Computed values

## BaFe3(PO4)3 (Imma)
r2SCAN+U results
rms displacement of Ba along the a axis at 298 K: 0.088 Å
root-mean-square displacement of barium atoms along b at 298 K: 0.109 Å
root mean square atomic displacement (Ba, ∥ c, 298 K): 0.069 Å
rms displacement of Fe along the a axis at 298 K: 0.072 Å
root-mean-square displacement of iron atoms along b at 298 K: 0.072 Å
root mean square atomic displacement (Fe, ∥ c, 298 K): 0.082 Å

## Ba2Mg3H10 (C2/m)
DFT-r2SCAN results
rms displacement of Ba along the a axis at 298 K: 0.101 Å
root-mean-square displacement of barium atoms along b at 298 K: 0.101 Å
root mean square atomic displacement (Ba, ∥ c, 298 K): 0.102 Å
rms displacement of Mg along the a axis at 298 K: 0.097 Å
root-mean-square displacement of magnesium atoms along b at 298 K: 0.092 Å
root mean square atomic displacement (Mg, ∥ c, 298 K): 0.110 Å